Calculated properties

r2SCAN, quasi-harmonic to first order run on WOsBe (Ima2) finished: thermal expansion coefficient along the c axis at 300 K calculated with r2SCAN = 5.4 ppm/K